VMnAl$_2$ (F$\bar{4}$3m, no. 216)
functional: rSCAN
cell volume V (Z = 4): 202.3 Å³

In$_2$SnTa$_2$O$_6$ (C2/m, no. 12)
functional: r2SCAN+rVV10
cell volume V (Z = 2): 357.7 Å³
volume per atom: 16.26 Å³